Simulation summary

Calculations on LaSmNBr3 in C2/m with r2SCAN+rVV10 yield a nearest-neighbour Sm–N distance of 2.30 Å, a nearest-neighbour La–N distance of 2.45 Å, a nearest-neighbour Sm–Br distance of 2.95 Å and a nearest-neighbour La–Br distance of 3.04 Å.
With r2SCAN, we obtain for ThMn2Ge2 in I4/mmm, #139 a pressure coefficient of the highest-frequency mode of 4.0 cm-1/GPa, a Grüneisen parameter of the highest-frequency mode of 1.59, a min. Grüneisen γ (modes ≥ 50 cm-1) of 1.2 and a K of 97 GPa.
With HSE06, we obtain for NbMo2 in P4/nmm, #129 a density of states within about 0.2 eV of the Fermi energy of 0.361 states/eV per atom.
With LDA, we obtain for the (100) facet of RuRh2Pt6 in C2/m, #12 (8.2 Å slab) (remark: doubtful: it includes the strain energy of another functional's geometry) a surface energy of 2.7 J m⁻².
With r2SCAN, we obtain for Li2O in P42/mnm, #136 (-2.4% (110) biaxial strain) an εs of 7. In experiments on unstrained Li2O (Fm-3m), the static permittivity is 6 (at 7-15 GHz, before irradiation, microwave cavity perturbation).
With G0W0@r2SCAN, we obtain for MnP-type NiSi an excited-electron lifetime at 2 eV from one-shot GW of 9.7 fs, an electron IMFP at 2 eV (G0W0) of 7.2 nm, an electron IMFP at 5 eV (G0W0) of 2.2 nm, a G0W0 quasiparticle lifetime of holes 2 eV below the Fermi level of 11.6 fs and a hole IMFP at 2 eV (G0W0) of 1.8 nm.
Calculations on Ca2NiPd4Ge3 in P-4m2, #115 with r2SCAN yield a nearest-neighbour Pd–Ge distance of 2.43 Å, a nearest-neighbour Ni–Pd distance of 2.51 Å and a nearest-neighbour Ca–Pd distance of 3.13 Å.
With r2SCAN+rVV10, we obtain for Nb (110) deposited on In2Si2O7 (110) (remark: this method failed a lab check: work of separation) a work of separation per unit area of 2.77 J m⁻².
Calculations on Mn2CoS2O4 in Cm, #8 (+1.6% uniaxial strain parallel to [010]) with MS-B86bl yield a density of states within about 0.2 eV of the Fermi energy of 0.270 states/eV per atom, a DOS spin polarization near EF of -14.56 % and a highest spin magnetic moment among all atomic sites of 2.894 μ_B.
With r2SCAN+rVV10, we obtain for ordered CsI0.2Br0.8 in Immm, #71 an energy above hull (E_hull) of 47 meV per atom, an atomisation energy per atom of 3.09 eV atom⁻¹, a density of 3.77 g/cm3 and a formation energy with SOC of -1.957 eV atom⁻¹.
With HSE06+D3(BJ), we obtain for BiSbS2F2 in Pmn21, #31 a formation enthalpy of -1.3 eV atom⁻¹.
With r2SCAN+rVV10 with HSE06 band edges, we obtain for Ibam SiS2(110) on R-3m CdCN2(01-12) a valence band discontinuity ΔEv (positive if higher in SiS2) of -1.33 eV and a conduction band discontinuity ΔEc (positive if higher in SiS2) of -1.05 eV.
With vdW-DF2, we obtain for BaLa2RuO6 in R-3, #148 a highest spin magnetic moment among all atomic sites of 1.405 μ_B.
Calculations on the (110) facet of B2 HoRh (terminated by HoRh over HoRh) with r2SCAN yield a direction-averaged surface stress (tensile positive) of 2.5 N/m.
Calculations on Nb10Sn7 in P-31m, #162 with rev-vdW-DF2 (remark: doubtful: it includes the strain energy of another functional's geometry) yield a formation enthalpy of -0.1 eV atom⁻¹.
Calculations on ScZrP2 in P4/nmm, #129 with r2SCAN+rVV10 yield a volume of 18 Å³ per atom.
With r2SCAN+U, we obtain for NaCu3F6 in Cmmm a density of electronic states at εF of 0.44 per eV per atom.
Calculations on electron carriers in 2H-PbI2 with HSE06+SOC yield a peak relaxation-time-normalized power factor at 300 K of 4.0 ×10¹⁰ W/(m K² s), a peak relaxation-time-normalized power factor at 600 K of 11 ×10¹⁰ W/(m K² s) and a peak relaxation-time-normalized power factor at 900 K of 18 ×10¹⁰ W/(m K² s).
Calculations on ordered Hf0.5Zr0.5SnO3 in R3m, #160 with r2SCAN+rVV10 yield a calculated smallest valence-to-conduction band separation at the same k-point of 3.11 eV.
Calculations on SnPb4S3Se2 in I4/mmm with HSE06 yield a calculated energy gap of 0.5 eV.
With mBEEF, we obtain for Pb2Sb2S3Po2 in P-3m1 (remark: doubtful: it includes the strain energy of another functional's geometry) a formation enthalpy of -0.3 eV atom⁻¹.
With r2SCAN+rVV10, we obtain for Pt (110) deposited on Bi2MgO6 (110) (remark: this method failed a lab check: work of separation) a work of separation per unit area of 2.48 J m⁻².
Calculations on the (110) facet of SnV4O12 in C2, #5 with r2SCAN (remark: may be polar) yield a surface energy of 0.5 J m⁻².
Calculations on Zr3Pt2NiGe3 in P3m1, #156 with PET-OMAD-S (machine-learned potential) yield a volume of 18 Å³ per atom.